First-principles data

GGA-PBEsol run on Cs3CoS3 in Cmcm, #63 finished: unit cell volume (Z = 4) = 1018 Å³
r²SCAN run on Cu7Ge in Pmmn, #59 finished: unit cell volume = 190.1 Å³, number of atoms in the cell = 16